First-principles data

Within HSE06 hybrid DFT, the InP(110)/CuAlTe2(110) heterojunction is found to have a hole barrier from InP into CuAlTe2 of -0.52 eV.
Within r2SCAN+rVV10 with HSE06 band edges, the Sr3Sn2O7(100)/SiGe(110) heterojunction is found to have a hole barrier from Sr3Sn2O7 into SiGe of -3.12 eV and an electron barrier from SiGe into Sr3Sn2O7 of 0.00 eV.
Within HSE06 hybrid DFT, I-42d AgGaSe2(103) on I-42d AgAlSe2(103), fit 4 (remark: not checked against measurements) is found to have a hole barrier from AgGaSe2 into AgAlSe2 of 0.25 eV and an electron barrier from AgAlSe2 into AgGaSe2 of -0.67 eV.
Within r2SCAN+rVV10 with HSE06 band edges, I-42d CuInS2(110) on F-43m GaP(110) is found to have a hole barrier from CuInS2 into GaP of -0.08 eV.
C2/m AlNbO4(20-1) on P31c Si3N4(10-10) was studied in r2SCAN+rVV10 with HSE06 band edges, where its hole barrier from AlNbO4 into Si3N4 equals -1.31 eV and its electron barrier from Si3N4 into AlNbO4 equals -2.34 eV.
Within r2SCAN+rVV10 with HSE06 band edges, F-43m BeTe(110) on Ibam SiS2(110), fit 2 is found to have a hole barrier from BeTe into SiS2 of 1.61 eV and an electron barrier from SiS2 into BeTe of 0.119 eV.
the SrTe(100)/Si(111) heterojunction, lattice match 3 was studied in r2SCAN+rVV10 with HSE06 band edges, where its hole barrier from SrTe into Si equals -1.38 eV and its electron barrier from Si into SrTe equals -0.293 eV.
Within r2SCAN+rVV10 with HSE06 band edges, Pnma LaScO3(111) on R-3m RbHoSe2(10-14) (remark: 4f levels left out) is found to have a hole barrier from LaScO3 into RbHoSe2 of -2.18 eV and an electron barrier from RbHoSe2 into LaScO3 of 1.10 eV.
Within r2SCAN+rVV10 with HSE06 band edges, the InGaN2(010) [wurtzite (10-10)]/CaSc2O4(100) heterojunction is found to have a hole barrier from InGaN2 into CaSc2O4 of 0.99 eV and an electron barrier from CaSc2O4 into InGaN2 of -2.61 eV.
Within r2SCAN+rVV10 with HSE06 band edges, the AlP(110)/Sr2PdO3(001) heterojunction is found to have a hole barrier from AlP into Sr2PdO3 of 1.08 eV and an electron barrier from Sr2PdO3 into AlP of 1.32 eV.
Within r2SCAN+rVV10 with HSE06 band edges, the LiTa3O8(010)/BeS(100) heterojunction is found to have a hole barrier from LiTa3O8 into BeS of -2.75 eV and an electron barrier from BeS into LiTa3O8 of -1.93 eV.
Within r2SCAN+rVV10 with HSE06 band edges, Fm-3m KF(100) on Immm RbO(011) is found to have a hole barrier from KF into RbO of -4.99 eV and an electron barrier from RbO into KF of -0.0912 eV.